First-principles data

At the DFT (PBE) level, InI (#63) shows a formation energy per atom of -0.48 eV atom⁻¹. Experiment gives InI (Cmcm) a formation enthalpy of -116.3 kJ/mol (298 K).